First-principles data

| Crystal | Symmetry | Case | Theory | Remark | Result |
|---|---|---|---|---|---|
| 4H-silicon carbide | - | complex formed by a Sc-on-Si substitution and an interstitial F atom | hybrid DFT (HSE06) | - | metastable ε(0/−) − Ev 1.95 eV; metastable Ec − ε(0/−) 1.19 eV; metastable ε(−/2−) − Ev 1.24 eV; metastable Ec − ε(−/2−) 1.90 eV |
| monoclinic gallium(III) oxide | - | complex formed by a C-on-O substitution and a Ga self-interstitial | DFT (r2SCAN) | C_O–Ga_i(+6) may not be converged | metastable ε(6+/5+) − Ev 0.65 eV |
| cadmium telluride | - | complex formed by a Ga-on-Cd substitution and a missing Cd atom | DFT (r2SCAN) | - | metastable ε(+/0) − Ev -0.10 eV; metastable ε(0/−) − Ev 0.13 eV |
| zircon-type hafnium orthosilicate | - | complex formed by a Si antisite on the Hf site and an interstitial H atom | DFT (r2SCAN) | - | metastable ε(+/0) − Ev 3.54 eV; metastable ε(0/−) − Ev 2.66 eV; metastable ε(−/2−) − Ev 6.24 eV |
| low quartz (silicon dioxide) | - | complex formed by a C-on-O substitution and an interstitial Li atom | hybrid DFT (HSE06) | the host may rearrange around C_O–Li_i(+3); C_O–Li_i(+3) may not be converged | metastable ε(3+/2+) − Ev 1.46 eV; metastable Ec − ε(3+/2+) 6.32 eV |
| hexagonal lanthana | P-3m1 | complex formed by a N-on-O substitution and a Zr-on-La substitution | hybrid DFT (HSE06) | - | metastable ε(+/0) − Ev 1.89 eV; metastable Ec − ε(+/0) 3.42 eV; metastable ε(0/−) − Ev 4.91 eV; metastable Ec − ε(0/−) 0.39 eV; metastable ε(−/2−) − Ev 4.91 eV; metastable Ec − ε(−/2−) 0.39 eV |
| gallium(III) arsenide | - | complex formed by a Cu-on-Ga substitution and a Ga antisite on the As site | DFT (r2SCAN) | Cu_Ga–Ga_As(+2) can rearrange into a lower defect; Cu_Ga–Ga_As can rearrange into a lower defect | metastable ε(2+/+) − Ev 0.19 eV |
| HfZrO4 | Pc | Al on Hf's site next to Sc on Hf's site, an ordered alloy | hybrid DFT (HSE06) | - | metastable ε(−/2−) − Ev 1.32 eV; metastable Ec − ε(−/2−) 4.26 eV |
| anatase titania | I41/amd | complex formed by a F-on-O substitution and a missing Ti atom | DFT (r2SCAN) | the host may rearrange around F_O–v_Ti(+1); the host may rearrange around F_O–v_Ti(0) | metastable ε(+/0) − Ev 1.30 eV |
| gallium(III) nitride | - | complex formed by a C-on-N substitution and a Zn-on-Ga substitution | DFT (r2SCAN) | - | metastable ε(4+/3+) − Ev 0.26 eV; metastable ε(3+/2+) − Ev 0.11 eV; metastable ε(2+/+) − Ev 0.33 eV; metastable ε(+/0) − Ev -0.09 eV; metastable ε(0/−) − Ev 0.35 eV |
| bixbyite scandia | - | complex formed by a N-on-O substitution and a missing O atom | hybrid DFT (HSE06) | - | metastable ε(5+/4+) − Ev 0.55 eV; metastable Ec − ε(5+/4+) 5.15 eV; metastable ε(4+/3+) − Ev 1.53 eV; metastable Ec − ε(4+/3+) 4.17 eV; metastable ε(3+/2+) − Ev 1.39 eV; metastable Ec − ε(3+/2+) 4.30 eV |